With r2SCAN, we obtain for Hf2Ti2C3N in R3m a unit cell volume (hexagonal axes, 24 atoms) of 268.1 Å³.